DFT results

CuGeAsSe [R3m]
functional: r2SCAN
average frequency weighted by the Cu partial VDOS: 137 1/cm
average frequency weighted by the Ge partial VDOS: 179 1/cm
average frequency weighted by the As partial VDOS: 171 1/cm
average frequency weighted by the Se partial VDOS: 165 1/cm

YRbO2 [R-3m]
functional: r2SCAN
shear modulus G: 52.0 GPa
E-modulus: 130 GPa
lateral contraction ratio ν: 0.25
theoretical density: 5.02 g cm⁻³
bulk modulus (K): 86.9 GPa
universal anisotropy index A^U: 0.75

rubidium hexachloroantimonate(V) (RbSbCl6) [C2/c]
functional: r2SCAN+rVV10 shifted to the HSE06 gap
n(0): 1.83
high-frequency dielectric constant: 3.35
index of refraction at 589 nm: 1.88
optical birefringence (λ → ∞): 0.016
Δn at 589 nm: 0.022
Vd: 21

NaCdP [Pnma]
functional: r2SCAN
K0: 50 GPa

Al3Nb4 [P6/mmm]
functional: HSE06
computed band gap Eg: 0.00 eV

RbBiCo2Cl8 [R-3]
functional: r2SCAN+U+rVV10
net magnetic moment μ: 0.00 μ_B/atom

ScYSe3 [Pnma]
functional: r2SCAN
me*: 1.30 m_e

Ba3Al4 [Immm]
functional: r2SCAN
resistivity–mean free path product along the worst axis: 127 ×10⁻¹⁶ Ω m²
current spin polarisation P: -17 %

SnCaB12 [Fm-3m]
functional: r2SCAN
Sn 5s orbital occupancy per atom: 1.9
barycentre of the filled part of the Sn 5s band referenced to the valence band edge Ev: -4.99 eV
Sn 5p orbital occupancy per atom: 1.0
barycentre of the filled part of the Sn 5p band referenced to the valence band edge Ev: -5.54 eV
B 2p orbital occupancy per atom: 2.5
barycentre of the filled part of the B 2p band referenced to the valence band edge Ev: -4.63 eV

Cr5Mg2C3 [R-3m]
functional: r2SCAN
remark: the magnetic order is undecided
maximum local magnetic moment: 2.02 μ_B
magnetization: 0.18 T
magnitude of the spin polarisation P at the Fermi energy: 4 %
ferromagnetic stabilization energy relative to the lowest competing magnetic order: -61 meV per magnetic atom

Fe2O5Te [P21/c], (10-1) slab, terminated by O over O and Fe
functional: r2SCAN+U
computed Eg(surface): 2.09 eV

InZnTlCl6 [P312]
functional: HSE06
average volume per atom: 29.6 Å^3/atom